DFT results

r²SCAN+SOC gives Al1 Ni2 Pt6 [C2/m, no. 12] a spin magnetisation of 0.24 T.
r²SCAN+SOC gives C1 Co4 Mn2 Zn2 [I4/mmm, no. 139] a spin magnetisation of 1.27 T.